| formula | space group | theory | result |
|---|---|---|---|
| dittmarite-type NH₄NiPO₄·H₂O | - | r²SCAN+U+rVV10 | absolute value of eQV_zz/h at the nickel nucleus 3.03 MHz; Ni NQR frequency ν_NQR (highest line) 1.53 MHz; principal EFG component Vzz at the P site -1.57 ×10²¹ V/m²; asymmetry parameter of the electric field gradient at P 0.91 |
| CaNiAs2 | Cmcm | DFT-r2SCAN | magnetic moment 0.0 μB/atom |